Computed values

LaAu6Ga4 [P-6m2, #187] by r2SCAN -> CIE L* 82, a* (CIELAB colour) 3, b* (CIELAB color) 3, CIELAB chroma C* 4
Zr10BSb6 [P-31m, #162] by r2SCAN -> elastic modulus c11 229 GPa, elastic modulus c12 94.2 GPa, elastic modulus c13 61.0 GPa, elastic modulus c33 211 GPa, elastic modulus c44 55.9 GPa, elastic modulus c15 18.1 GPa
Na3PbCe2S6 [C2/m, #12] by r2SCAN -> calculated electronic band gap E_g with SOC included 0.00 eV
Ti3Fe8Si [R3m, #160] by r²SCAN + SOC -> magnetocrystalline anisotropy energy per unit volume -0.085 MJ/m³, magnetocrystalline energy -0.010 meV per magnetic atom, spin part of the magnetisation 1.13 T
Cu2Au2Se7 [P-1, #2] by HSE06 -> calculated minimum direct energy gap 1.11 eV, calculated electronic band gap E_g with SOC included 0.81 eV, calculated minimum direct band gap with spin-orbit coupling 1.13 eV
Sb(0001) on SrSnO3(001) (orthorhombic perovskite structure) by r²SCAN+rVV10 with HSE06 band edges -> n-type SBH 0.299 eV
SrPtIn5 [P4/mmm, #123] by r2SCAN -> D(E_F) 0.33 per eV per atom
CuAu-type InGaAs2, H interstitial defect next to a substitutional Si impurity at the Ga site (H_i–Si_Ga), long-range-ordered alloy by HSE06 (remark: Si_Ga–H_i(+2) can rearrange into a lower defect) -> M_tot (q = +2) 0 μB
NaLi2MoF6 [R-3, #148], uniaxial strain ∥ [0001]: -1.5% by HSE06 -> strain averaged over the two transverse directions 0.500 %
Mn4C3N [P-43m, #215], double counting: fixed, bands: pbesol, kelvin: 600 by PBEsol+DMFT at 600 K with a fixed double counting -> magnetic-ion PDOS normalized to the total DOS at the poorer DMFT gap edge (0 when the gap is absent or determined by a wide band) 0.00 %, mean persistent Mn moment (DMFT) 1.37 μB
orthorhombic GdTiO3 by PBEsol+U -> wavenumber ν̃ of the most intense IR line 359 cm⁻¹, absolute infrared intensity of the most intense band 785 km/mol, IR intensity summed over all modes 4873 km/mol, highest polar LO phonon frequency 649 cm⁻¹
Nb4C2SeSTe2 [Cm, #8], biaxial ε_∥ = +1%, (100) plane by vdW-DF-cx (remark: doubtful) -> electronic density of states near the Fermi level (within about 0.2 eV) 0.186 states/eV per atom
Li2Ba2UO6 [R-3m, #166] by r²SCAN + SOC -> VB spin splitting 0.00 meV, valence-band spin-splitting coefficient α 0.00 eV Å, energy separation of the spin-split conduction bands 0.00 meV, coefficient α of the linear-in-k spin splitting in the conduction band 0.00 eV Å
Hf9W4Fe [P63/mmc] by r2SCAN -> ΔE_f -0.05 eV per atom
L12 TiPt3 [Pm-3m] by PBEsol -> electron-phonon coupling parameter 0.103, electron mean free path (EMFP) at 300 K 43.69 nm
SnTeS4 [P-3m1, #164] by r²SCAN+rVV10 -> magnetic moment per atom 0.00 μB/atom
CaRh3Ga2 [P6/mmm] by HSE06 -> bulk modulus 137 GPa
Cu2HgS [I-42d] by r2SCAN -> electron DOS effective mass 0.84 mₑ, N_C (300 K) 1.9e+19 per cm³, CB1–CB2 separation 0.53 eV, hole effective mass m_p* 0.86 mₑ, effective hole mass for density of states calculations 2.5 mₑ, effective valence band density of states (300 K) 1e+20 per cm³
Co4Au5 [I4/mmm, #139], spin-restricted by PBEsol -> electronic density of states near the Fermi level (within about 0.4 eV) 2.099 states/eV per atom, E − E(FM start) 370.2 meV per Co atom
Cu2Al2Se3S [C2, #5] by r²SCAN + SOC -> S_undoped(900 K) -744 μV/K
FrPbF3 [R3c, #161] by r2SCAN -> m_h* (ab plane) 0.59 mₑ, c-axis hole effective mass 0.58 mₑ
Li2B2Se5 [C2/c] by r2SCAN -> modulus of elasticity in shear 32.1 GPa, elastic modulus (E) 78.1 GPa, Poisson's ratio (μ) 0.22, D_calc 4.27 g cm⁻³, bulk modulus 45.1 GPa, universal anisotropy index A^U 0.67
CdSc4P4Se [R3m, #160] by PET-MAD-S 1.6 (machine-learned potential) -> ΔE_f -1.10 eV per atom
SnO, N substituting for O in a sheet, 12.5% N by r2SCAN -> work function φ 5.18 eV
Co2FeF8 [Fmm2, #42] by r²SCAN+U shifted to the HSE06 gap -> refractive index along the a axis at 589 nm 1.73, index of refraction for b-polarized light (589 nm) 1.84, refractive index n_c at 589 nm 1.86
Rb3SmTb2Te6 [C2/m, #12] by r²SCAN+rVV10 -> cell volume per atom 37.2 Å3/atom
Rb2AuAsS4 [P21/m, #11] by HSE06 -> calculated band-gap energy 1.92 eV
Ga7PAs6 [R3m], neutral Ga vacancy (site 7 of 7), 42-atom cell by PBEsol -> calculated electronic gap between occupied and empty levels 0.000 eV
ScBiO3 [Cc, #9] by PBEsol -> shortest bond length from Bi to its first coordination sphere 2.189 angstrom, distance from bismuth to the furthest atom in its first coordination sphere 2.466 angstrom
Sr2Mg2P3 [C2/m, #12] by r2SCAN -> bulk modulus 55 GPa
SrMgAl2Ge2 [P-3m1] by r2SCAN -> modulus of elasticity in shear 21.6 GPa, elastic modulus (E) 56.8 GPa, Poisson's ratio (μ) 0.31, D_calc 3.99 g cm⁻³, bulk modulus 49.1 GPa, universal anisotropy index A^U 6.1
HfTi2MnCo8 [R3m, #160] by r2SCAN -> elastic modulus c11 300 GPa, elastic modulus c12 132 GPa, elastic modulus c13 108 GPa, elastic modulus c33 308 GPa, elastic modulus c44 58.2 GPa, elastic modulus c14 -30.1 GPa